Within r²SCAN, monoclinic Ca$_3$Cu$_2$Sn$_4$ in C2/m is found to have a bulk modulus B$_0$ of 53 GPa. Pt2ZrO4 in I41/a was studied in r²SCAN, where its bulk modulus B$_0$ equals 233 GPa.